{"formula": "Cu2In3", "sg": "P-3m1", "xc": "PBEsol", "minimum optical phonon frequency ω_min at the Γ point (imaginary modes negative) [cm-1]": 68.31}
{"formula": "Al4SbBi3", "sg": "P-43m", "xc": "AM05", "minimum optical phonon frequency ω_min at the Γ point (imaginary modes negative) [cm-1]": 43.40}
{"formula": "BeZn₄S₅", "sg": "No. 119", "xc": "HISS", "minimum optical phonon frequency ω_min at the Γ point (imaginary modes negative) [cm-1]": 75.71}
{"formula": "TaWRu₄Rh₂", "sg": "No. 12", "xc": "PBEsol", "minimum optical phonon frequency ω_min at the Γ point (imaginary modes negative) [cm-1]": 75.26, "EPC constant λ": 0.483, "conduction-electron mean free path at 300 K [nm]": 6.547}
{"formula": "BiMoN₃", "sg": "No. 26", "xc": "PBEsol", "minimum optical phonon frequency ω_min at the Γ point (imaginary modes negative) [cm-1]": 41.80}
{"formula": "NbPd₂", "sg": "No. 71", "case": "under 2 GPa", "xc": "PET-OMat-S (machine-learned potential)", "minimum optical phonon frequency ω_min at the Γ point (imaginary modes negative) [cm-1]": 129.9}
{"formula": "In₃AlAs₂Sb₂", "sg": "No. 156", "xc": "MACE-MPA-0+D3(BJ) (machine-learned potential)", "minimum optical phonon frequency ω_min at the Γ point (imaginary modes negative) [cm-1]": 26.01}
{"formula": "BaLaCuO₄", "sg": "No. 107", "xc": "MACE-MPA-0 (machine-learned potential)", "minimum optical phonon frequency ω_min at the Γ point (imaginary modes negative) [cm-1]": 85.13}
{"formula": "Sn₄HgPbS₂Te₄", "sg": "No. 8", "xc": "PBEsol", "minimum optical phonon frequency ω_min at the Γ point (imaginary modes negative) [cm-1]": 25.28}
{"formula": "L12 ZrPt3", "sg": "Pm-3m", "xc": "HSE06", "minimum optical phonon frequency ω_min at the Γ point (imaginary modes negative) [cm-1]": 115.3}
{"formula": "CaB2HfO6", "sg": "R-3c", "xc": "PBEsol", "minimum optical phonon frequency ω_min at the Γ point (imaginary modes negative) [cm-1]": 48.08, "mean electronic dielectric constant ε∞": 3.426, "orientationally averaged refractive index in the long-wavelength limit": 1.851, "signed birefringence (nε − nω)": -0.137}
{"formula": "L12 Ni₃Co", "sg": "No. 221", "case": "(001)-plane biaxial strain: +0.8%", "xc": "r2SCAN", "remark": "doubtful: the cells may be in different spin or electronic states, so their differences needn't come from the stated change", "minimum optical phonon frequency ω_min at the Γ point (imaginary modes negative) [cm-1]": 199.1}
{"formula": "Te₄As₃PI₄", "sg": "No. 156", "xc": "PET-OMat-S+D3(BJ) (machine-learned potential)", "minimum optical phonon frequency ω_min at the Γ point (imaginary modes negative) [cm-1]": 50.99}
{"formula": "HgMg₃Se₃Te", "sg": "No. 156", "xc": "HSE06", "minimum optical phonon frequency ω_min at the Γ point (imaginary modes negative) [cm-1]": 26.12}
{"formula": "Mg₂SiO₄", "sg": "No. 164", "case": "(0001)-plane biaxial strain: +3%", "xc": "r2SCAN", "minimum optical phonon frequency ω_min at the Γ point (imaginary modes negative) [cm-1]": 158.5, "mean electronic dielectric constant ε∞": 2.692, "orientationally averaged refractive index in the long-wavelength limit": 1.641, "signed birefringence (nε − nω)": 0.013, "experiment": "unstrained Mg2SiO4 (forsterite): refractive index = 1.67 (at 589 nm, single value for birefringent crystal); unstrained Mg2SiO4 (forsterite, Pnma): size of the birefringence = 0.035 (at 589 nm)"}
{"formula": "Sc2BiO", "sg": "P4/nmm", "xc": "SevenNet-l3i5 (machine-learned potential)", "minimum optical phonon frequency ω_min at the Γ point (imaginary modes negative) [cm-1]": 37.21}
{"formula": "Cd₃Zn₂Se₂Te₃", "sg": "No. 160", "case": "biaxially strained by +1.5% in the (0001) plane, cell otherwise fixed", "xc": "Stillinger-Weber (force field)", "minimum optical phonon frequency ω_min at the Γ point (imaginary modes negative) [cm-1]": 34.32}
{"formula": "rock-salt CdS", "sg": "Fm-3m", "case": "+0.5% biaxial strain in the (110) plane", "xc": "HSE06", "minimum optical phonon frequency ω_min at the Γ point (imaginary modes negative) [cm-1]": 115.8}
{"formula": "InGa₂N₂As", "sg": "No. 156", "case": "under 15 GPa", "xc": "PET-OMat-S (machine-learned potential)", "minimum optical phonon frequency ω_min at the Γ point (imaginary modes negative) [cm-1]": 49.07}
{"formula": "diamond (C)", "case": "+2.4% uniaxial strain parallel to [111]", "xc": "PBEsol", "minimum optical phonon frequency ω_min at the Γ point (imaginary modes negative) [cm-1]": 1238, "mean phonon thermal conductivity κph at a temperature of 300 K [W/m·K]": 2086, "κph(300 K) perpendicular to the c axis [W/m·K]": 2117, "lattice thermal conductivity κL along c at 300 K [W/m·K]": 2022, "orientation-averaged phonon thermal conductivity at 300 K for isotopically pure material [W/m·K]": 2887, "experiment": "unstrained C (diamond, Fd-3m): thermal conductivity = 2000 W/(m K) (293 K)"}
{"formula": "AlSCl", "sg": "No. 11", "xc": "HSE06+D3", "minimum optical phonon frequency ω_min at the Γ point (imaginary modes negative) [cm-1]": 63.17}
{"formula": "Cs₄RuO₄", "sg": "No. 87", "xc": "PBEsol", "remark": "not the ground state", "minimum optical phonon frequency ω_min at the Γ point (imaginary modes negative) [cm-1]": 55.14}
{"formula": "Ba₂CuO₂F₂", "sg": "No. 139", "xc": "PBEsol", "minimum optical phonon frequency ω_min at the Γ point (imaginary modes negative) [cm-1]": 82.60}
{"formula": "Ba₂RuH₆", "sg": "No. 225", "xc": "PET-OMat-S (machine-learned potential)", "minimum optical phonon frequency ω_min at the Γ point (imaginary modes negative) [cm-1]": 97.08}